Calculated properties

r2SCAN+rVV10 gives the francium gold sulfide Fr2Au2S3 in C2/c a cell volume V (28 atoms) of 883.1 Å³.

r²SCAN predicts that PbNb3S6 in P63/mcm has a cell volume V (Z = 2) of 439.8 Å³.

MACE-MPA-0 (machine-learned potential) gives the platinum manganese boride PtMn3B2 in Fmm2 a cell volume V of 239.2 Å³ and a number of formula units Z of 4.

PBEsol predicts that tenorite (CuO) has a cell volume V (8 atoms) of 85.36 Å³.

PET-OMat-S+D3(BJ) (machine-learned potential) gives Al2PAs in R3m a cell volume V (hexagonal axes) of 257.6 Å³, a number of formula units Z of 3 and a volume per atom of 21.47 Å³.

LDA gives the iron cobalt boride FeCoB in Ima2 a cell volume V of 99.41 Å³, a number of formula units Z of 4 and a volume per atom of 8.284 Å³.

B3LYP gives the magnesium gold oxide MgAu2O4 in I4_1/a a cell volume V (Z = 4) of 349.2 Å³.

HSE06 predicts that ordered Ga0.5Al0.5P in Cm has a cell volume V of 327.6 Å³, a number of atoms in the cell of 16 and a volume per atom of 20.48 Å³.

r²SCAN gives the strontium lanthanum indium oxide SrLaInO4 in Pmc2_1 a cell volume V (Z = 2) of 212.1 Å³.

r2SCAN+D4 predicts that the copper bromide CuBr in Cmcm has a cell volume V (Z = 4) of 170.0 Å³.

HSE06 predicts that Ti4BO in P2/m has a cell volume V of 77.37 Å³, a number of atoms in the cell of 6 and a volume per atom of 12.90 Å³.

PBEsol gives GaBNSb in Pmn21 a cell volume V of 117.2 Å³ and a number of formula units Z of 2.

r2SCAN+rVV10 gives Y2Ga intermetallic in Pnma a cell volume V of 309.7 Å³ and a number of atoms in the cell of 12.

GFN1-xTB (tight binding) predicts that RhPd8 in I4/mmm has a cell volume V of 282.6 Å³, a number of atoms in the cell of 18 and a volume per atom of 15.70 Å³.

r²SCAN gives spinel CuCr2S4 a cell volume V of 952.0 Å³ and a number of formula units Z of 8.

HSE06 predicts that ordered ZnS0.5Se0.25Te0.25 in P3m1 has a cell volume V (8 atoms) of 183.3 Å³.

PBEsol gives Pb3BeN2O in P4/mmm a cell volume V of 116.2 Å³, a number of atoms in the cell of 7 and a volume per atom of 16.60 Å³.

r²SCAN predicts that LaIn3 intermetallic in Pm-3m has a cell volume V of 108.7 Å³ and a number of formula units Z of 1.

r²SCAN gives Mn in Im-3m (remark: not the ground state) a cell volume V (2 atoms) of 21.56 Å³.

r²SCAN predicts that HfPt5 intermetallic in P-62m has a cell volume V of 95.64 Å³ and a number of atoms in the cell of 6.

r²SCAN gives the titanium cobalt silicide TiCo2Si2 in I4/mmm a cell volume V of 125.6 Å³, a number of atoms in the cell of 10 and a volume per atom of 12.56 Å³.

r2SCAN+rVV10 predicts that the thallium rhenium technetium sulfide Tl2ReTcS4 in P1 has a cell volume V of 563.0 Å³ and a number of formula units Z of 3.

r²SCAN gives the hafnium manganese phosphide HfMn4P2 in P4_2/mnm a cell volume V of 166.9 Å³ and a number of formula units Z of 2.

SevenNet-0 (machine-learned potential) gives dhcp Cu a cell volume V (4 atoms) of 47.18 Å³.